DFT results

Sr2GaMoO6 (P21/c), neutral O vacancy, site 4e at 0.29 -0.0 0.25, O-rich by r2SCAN+U → total magnetic moment change ΔM 2 Bohr magnetons
La2NiO3F2 (Cccm), neutral Ni vacancy, Ni-rich by r2SCAN+U → total magnetic moment change ΔM 0.0 Bohr magnetons
CO7SiY2 (P-1, no. 2), point defect V_C⁰, C-rich regime by r²SCAN → total magnetic moment change ΔM 0.0 Bohr magnetons